formula; space group; functional; ε1 at 633 nm; optical dielectric constant (imaginary part, 633 nm)
Zr3Rh4In; Pmma; DFT (r2SCAN); 5.0; 13
Co₂FeGe; P4/mmm; DFT (r2SCAN); 5.5; 30
Ca₂In₁₇; R-3m; DFT (r2SCAN); -29; 21
Fe₄Rh₅Au; P4/mmm; DFT (r2SCAN); 3.5; 31
V₂AlB₆; P6/mmm; DFT (r2SCAN); 0.84; 24
Ba₂IrZn₂; C2/m; DFT (r2SCAN); 1.2; 15
RhPtSn₂; Pmc2₁; DFT (r2SCAN); 0.18; 19
PtIn2; C2/m; DFT (r2SCAN); -4.8; 21
InMo₃Se₃; P6₃/m; DFT (r2SCAN); 23; 6.0
Mg₂BiN; R-3m; DFT (r2SCAN); 0.67; 1.9
Mg₂Pd₂Au; Cmc2₁; DFT (r2SCAN); -11; 12
Au₂Zn₂In; I4/mmm; DFT (r2SCAN); -20; 22
Ti₃Nb₂Si₄; P2₁/c; DFT (r2SCAN); -0.68; 20
TiRh₂; Cmmm; DFT (r2SCAN); 3.7; 39
Mg₂Au₆ZnAl; P-1; DFT (r2SCAN); -16; 17
Rh₅Ga₂As; Pbam; DFT (r2SCAN); 1.4; 29
CoNi5Zn4; P4/mmm; DFT (r2SCAN); -10; 17
Mg₄PdPt₁₅; P4/mmm; DFT (r2SCAN); -14; 22
MnIrSi; P-62m; DFT (r2SCAN); 5.2; 15
SrZn₂GeSi; I4mm; DFT (r2SCAN); 10; 24
SrPt₂B; P6₂22; DFT (r2SCAN); -2.3; 16
ordered Y₃AsTe₀.₅Se₁.₅; C2/m; r2SCAN+rVV10; -0.08; 2.0
YbU(BO₃)₂; R-3; r2SCAN+U; 3.7; 0.04
BaCu8Zn4; I4/mmm; DFT (r2SCAN); -17; 13